Computed values

C₁₄H₁₂MnN₂O₆ in P2₁/c was studied in r2SCAN+rVV10, where its single-crystal elastic constant C46 equals 6.9 GPa.
Within r²SCAN, Fr₃(HSeO₄)(SeO₄) in Cm is found to have a conduction-band effective mass at 20° from [101] of 0.46 mₑ, a conduction-band effective mass at 4° from [10−1] of 0.50 mₑ and an electron effective mass along b of 0.53 mₑ.
Within LDA, AlGa₃P₄ in P3m1 (sheared by +5.4% between the [0001] and [1-100] axes) is found to have a min. optical phonon freq. at Γ (imag. as negative) of 60.60 cm-1.
Silicon-site phosphorus in reidite (ZrSiO₄) was studied in r2SCAN with HSE06 band edges (remark: further charges may be stable), where its trap level Et − Ev (+/0) equals 4.89 eV and its trap depth Ec − Et (+/0) equals 1.08 eV.
Y₃Ru₂Pd in P4/mmm was studied in r²SCAN, where its Y 4d PDOS at EF (states/eV/Y atom) equals 0.36, its Ru 4d PDOS at EF (states/eV/Ru atom) equals 0.29 and its Pd 4d PDOS at EF (states/eV/Pd atom) equals 0.079.
Cd3ZnTe4 in P-43m was studied in HSE, where its ion-clamped dielectric constant equals 7.15, its refractive index (RI) equals 2.67, its optical birefringence equals 0.000, its reflectivity below the band gap equals 0.208 and its αe equals 42.2 Å³ per formula unit.
Sc₄Ga₃ in R-3 was studied in r²SCAN, where its calculated Eg equals 0.00 eV.
Within r2SCAN+rVV10 with HSE06 band edges, 1L-WSeTe/1L-Mo₀.₇₅W₀.₂₅S₂ is found to have a conduction band offset of WSeTe with respect to Mo₀.₇₅W₀.₂₅S₂ of 0.859 eV.